{"compound": "CsYCdI6", "space_group": "#149", "method": "optB86b-vdW", "remark": "doubtful: it relaxed to a cell whose proportions differ from the given one's by over 8%", "unit cell volume [Å³]": 426.5, "number of atoms in the cell": 9}